{"formula": "orthorhombic Sr2Au5Sn3", "sg": "Ibam", "xc": "DFT-r2SCAN", "Sr-site Vzz [×10²¹ V/m²]": -1.45, "electric field gradient asymmetry η at the strontium nucleus": 0.92, "absolute value of the nuclear quadrupole coupling constant of strontium [MHz]": 10.7, "position of the highest-frequency peak in the strontium NQR spectrum [MHz]": 1.66}